Computed values

crystal; space group; case; method; remark; result
SrLaNi2Sb2; P-3m1, #164; -; DFT (r2SCAN); -; "wavelength (dip in reflectance) 410 nm; reflectance (dip in reflectance) 29 %"
tellurium(IV) oxide (TeO2); Pmc2_1, #26; -; DFT (r2SCAN); signs depend on the cell's orientation; "second-harmonic coefficient (d33) -11.7 pm/V; second-harmonic coefficient (d31) -10.5 pm/V; second-harmonic coefficient (d32) -0.74 pm/V"
LiCaGaP2; C2/m, #12; -; DFT (r2SCAN); -; "electron mass (along b) 0.13 m_e; electron mass (at 14° from the normal to the ab plane) 2.3 m_e; electron mass (at 14° from a) 3.8 m_e"
L12 HfIr3 (100)/cubic CaS (100) Schottky contact; -; -; r2SCAN+rVV10 with HSE06 band edges; this method failed a lab check: a barrier's change between two metals on one substrate; "electron barrier 0.178 eV; hole barrier 3.22 eV"
EuB5O7F3; Cmc2_1, #36; -; hybrid DFT (HSE06); -; calculated least direct gap 4.00 eV
K5PdO2I; P4/mmm, #123; -; r2SCAN+rVV10; -; "energy above hull 47 meV/atom; cohesive energy 2.96 eV/atom; density 3.01 g/cm³; formation energy with spin-orbit coupling -1.154 eV/atom"
BSeF; Amm2, #38; in the unit cell of BSF; r2SCAN+D3(BJ); -; lowest optical phonon at the zone centre (negative if imaginary) 94.93 cm⁻¹
Ge2Si2O7; C2; -; DFT (r2SCAN); -; volume 11 Å³ per atom
Pd2CuZn5; I4/mmm, #139; -; DFT (r2SCAN); -; "field gradient Vzz (Pd) 1.64 ×10²¹ V/m²; field gradient's asymmetry (Pd) 0.00; quadrupole coupling size (Pd) 26.2 MHz; highest NQR line (Pd) 7.85 MHz; field gradient Vzz (Cu) -2.03 ×10²¹ V/m²; field gradient's asymmetry (Cu) 0.00"
cubic ZrIr3 (100) on a cubic ZrN (100) substrate; -; -; r2SCAN+rVV10; -; "work of separation 3.87 J/m²; shortest distance across 2.20 Å; contact potential 3.00 eV"
amorphous Se0.54Ge0.24Te0.22; -; -; r2SCAN+rVV10; a learned potential made the glass; "harmonic heat capacity (100 K) 0.200 J/(g K); harmonic heat capacity (150 K) 0.236 J/(g K); harmonic heat capacity (200 K) 0.254 J/(g K); harmonic heat capacity (250 K) 0.263 J/(g K); harmonic heat capacity (300 K) 0.269 J/(g K); harmonic heat capacity (400 K) 0.275 J/(g K)"
SrNiIrAl5; Imm2, #44; -; DFT (r2SCAN); -; "reflectance (450 nm) 47 %; reflectance (550 nm) 52 %; reflectance (633 nm) 56 %; reflectance (650 nm) 57 %"
Zr3NiRhAuAl3; P-6; -; DFT (r2SCAN); -; "plasma frequency 2.95 eV; rms Fermi velocity 4.71 ×10⁵ m/s; resistivity times mean free path 27.5 ×10⁻¹⁶ Ω m²; lowest plasma frequency 0.73 eV; highest plasma frequency 5.01 eV; resistivity times mean free path along best axis 9.66 ×10⁻¹⁶ Ω m²"
MgTi2Ir5B2; P4/mbm, #127; -; DFT (r2SCAN); -; sizes of spin moments (with spin-orbit coupling, Ti) 0.36 μB
LaMg11Pt; C2/m, #12; -; DFT (r2SCAN); -; "field gradient Vzz (La) 4.03 ×10²¹ V/m²; field gradient's asymmetry (La) 0.60; quadrupole coupling size (La) 20.1 MHz; highest NQR line (La) 4.13 MHz"
Cd3Nb2O8; Cmce; -; hybrid DFT (HSE06); -; formation energy -2.0 eV per atom